Calculated properties

| Compound | Symmetry | Theory | Volume of the unit cell (30 atoms) [Å³] |
|---|---|---|---|
| (C4H8O2S2)(C4H6O4) | P-1 | r2SCAN+rVV10 | 263.7 |